First-principles data

| compound | symmetry | method | result |
|---|---|---|---|
| AgRu7 | P4/mmm | HSE12 | unit cell volume 109.8 Å³; number of formula units Z 1 |
| La5Pb4 | Pnma | r2SCAN | unit cell volume (36 atoms) 1252 Å³ |